First-principles data

| compound | symmetry | functional | unit cell volume [Å³] | number of atoms in the cell |
|---|---|---|---|---|
| Co$_{2}$NiPd | P2$_{1}$/m | PET-OMat-S (machine-learned potential) | 96.81 | 8 |